In0.5Ga0.5As0.125P0.875–In0.5Al0.3125Ga0.1875As0.3125P0.6875 heterointerface grown on InP(001) | HSE06+SOC | conduction band offset of In0.5Al0.3125Ga0.1875As0.3125P0.6875 with respect to In0.5Ga0.5As0.125P0.875: 0.153 eV | valence band offset of In0.5Ga0.5As0.125P0.875 with respect to In0.5Al0.3125Ga0.1875As0.3125P0.6875: 0.126 eV | calculated band gap Eg of In0.5Ga0.5As0.125P0.875: 1.30 eV | calculated band gap Eg of In0.5Al0.3125Ga0.1875As0.3125P0.6875: 1.58 eV
InAlSb (In content 50%)–In0.5Al0.5As0.25Sb0.75 heterointerface grown on In0.5Al0.5As0.25Sb0.75(001) | HSE06+SOC | conduction band offset of In0.5Al0.5As0.25Sb0.75 with respect to In0.5Al0.5Sb: -0.305 eV | valence band offset of In0.5Al0.5Sb with respect to In0.5Al0.5As0.25Sb0.75: 0.180 eV | calculated band gap Eg of In0.5Al0.5Sb: 1.05 eV | calculated band gap Eg of In0.5Al0.5As0.25Sb0.75: 0.929 eV